DFT results

Calculations on potassium metaarsenate (Pbcn) (gap: G0W0, wavelength: 589, thickness: 500) with G₀W₀@r2SCAN yield a one-shot GW gap Eg to which the spectrum is adjusted of 6.82 eV.